Calculated properties

When the 193Ir nuclear gamma resonance (NGR) spectrum of Fe2IrGa (F-43m) is calculated with DFT (r2SCAN), the isomer shift against Ir metal (Ir) is 0.15 mm/s and the quadrupole splitting (Ir) is 0.00 mm/s. We ran r2SCANh on NaAlGe (P4/nmm) and found that its Debye temperature is 343 K. When monoclinic silver carbonate ([001]–[010] shear strain: +0.75%) is calculated with PET-OMat-S+D3(BJ) (machine-learned potential) (remark: without LO-TO splitting), the top optical phonon is 1482 cm-1. We ran r2SCAN+rVV10 with HSE06 band edges on P63/mmc Ru(10-11) on top of I-42d ZnSnSb2(101) (remark: this method failed a lab check: a barrier's change between two metals on one substrate) and found that its electron barrier is 0.45 eV and its hole barrier is -0.09 eV.